First-principles data

Compound & Space group & Theory & Remark & Result \\
\hline
CP$_{2}$ & Pa-3, #205 & revTPSS & - & volume of the conventional unit cell 140.1 Å³; number of atoms in the cell 12 \\
KGe$_{2}$N$_{3}$ & Cmc2$_{1}$, #36 & HSE06 & - & volume of the conventional unit cell 312.2 Å³; number of formula units Z 4; volume per atom 13.01 Å³ \\
BaLuCuS$_{3}$ & Cmcm, #63 & MACE-MPA-0 (machine-learned potential) & - & volume of the conventional unit cell (Z = 4) 541.0 Å³; volume per atom 22.54 Å³ \\
Mn3Sn & P63/mmc & PBE & - & volume of the conventional unit cell (8 atoms) 114.8 Å³ \\
Rb$_{2}$SeBr$_{4}$I$_{2}$ & C2/m, #12 & optB88-vdW & - & volume of the conventional unit cell 648.4 Å³; number of atoms in the cell 18; volume per atom 36.02 Å³ \\
Co$_{3}$V$_{4}$Sn$_{4}$ & P3m1, #156 & PBEsol & doubtful & volume of the conventional unit cell 167.6 Å³; number of formula units Z 1 \\
NbNO & C2/m & BLYP & - & volume of the conventional unit cell 342.9 Å³; number of atoms in the cell 24 \\
Fe4Co3Pt & P4/mmm & PBEsol & - & volume of the conventional unit cell 93.48 Å³; number of formula units Z 1 \\